{"formula": "CaSbF5", "sg": "C2/c, No. 15", "xc": "r2SCAN shifted to the HSE06 gap", "RI at 589 nm (along b)": 1.49, "n (E ∥ a, λ = 589 nm)": 1.54, "refractive index along c* at a wavelength of 589 nm": 1.55}
{"formula": "MgZn3Se4", "sg": "P-43m, No. 215", "xc": "PBEsol", "bulk modulus B [GPa]": 60}
{"formula": "Hf2WPd", "sg": "P4/mmm, No. 123", "xc": "r²SCAN", "remark": "metallic, and in good metals electrons carry most of the heat", "K/μ": 2.71, "longitudinal acoustic velocity [km/s]": 4.14, "transverse wave speed c_T [km/s]": 2.06, "v_m [km/s]": 2.31, "T_D [K]": 262, "minimum lattice thermal conductivity [W m-1 K-1]": 0.67}
{"formula": "L12 LaTl3", "sg": "Pm-3m", "xc": "r²SCAN", "La-5d N(E_F) per eV per La atom": 0.75, "La-4f N(E_F) per eV per La atom": 0.11, "Tl-6s N(E_F) per eV per Tl atom": 0.059, "Tl-6p N(E_F) per eV per Tl atom": 0.35}
{"formula": "BaMg3Pd", "sg": "Pm-3m", "xc": "r²SCAN", "Fermi-level density of states [per eV per atom]": 0.58}
{"formula": "Ta2S5", "sg": "C2/m, No. 12", "xc": "LDA", "density of states within about 0.2 eV of the Fermi energy [states/eV per atom]": 0.041}
{"formula": "Y3Sc", "sg": "Pmmn, No. 59", "xc": "r²SCAN", "Fermi-level density of states [per eV per atom]": 0.87}
{"formula": "BaCo2(PO4)2", "sg": "R-3, No. 148", "case": "(0001) surface plane, top layer Co, then 3 O, from the bulk band edges", "xc": "HSE06", "surface ionization energy [eV]": 7.0}
{"formula": "K2Mg2(SO4)3", "sg": "P213", "xc": "r²SCAN", "mean Bader charge on potassium atoms [e]": 0.90, "mean Bader charge on magnesium atoms [e]": 1.80, "mean Bader charge on sulfur atoms [e]": 4.13, "mean Bader charge on oxygen atoms [e]": -1.48}
{"formula": "MnFeNi10", "sg": "C2/m, No. 12", "xc": "MACE-MPA-0 (machine-learned potential)", "lowest ω_opt(Γ) (< 0 if imaginary) [cm-1]": 129.2}
{"formula": "MgPtSi", "sg": "P-62m, No. 189", "case": "(11-21) surface plane", "xc": "r²SCAN", "γ_surf [J m⁻²]": 1.0}
{"formula": "Ge2N", "sg": "P21, No. 4", "xc": "r²SCAN", "E_form [eV/atom]": 0.0}